Computed values

Task: estimate the LAK result for tetragonal Ta2B in I4/mcm (+3% [100] uniaxial strain).
Answer: mean density of states in a window of roughly ±0.2 eV centred on E_F 0.420 states/eV per atom

Q: What does r2SCAN+rVV10 give for monoclinic InAgCl5 in C2/c?
A: The formation energy per atom is -1.02 eV atom⁻¹.

Q: What does r2SCAN+rVV10+SOC give for orthorhombic ordered PbSe0.5Te0.5 in Pmmn (remark: doubtful: it includes the strain energy of another functional's geometry)?
A: The formation energy per atom is -0.47 eV atom⁻¹.

Q: What does DFT (r2SCAN) give for rhombohedral InCuF6 in R-3 (300 K)?
A: The a-axis κ_ph within one 100 nm crystallite is 4.3 W/mK, the κ_L ∥ b (within one 100 nm grain) is 4.3 W/mK and the intragranular κ_lat along the c axis (grain size 100 nm) is 5.9 W/mK.